crystal, space group, method, result
NaPtIO6, P-31c, DFT-r2SCAN, conventional cell volume (18 atoms) 235.4 Å³; volume per atom 13.08 Å³
BaHg, R-3m, SevenNet-l3i5 (machine-learned potential), "cell volume V (hexagonal axes, 6 atoms) 225.9 Å³"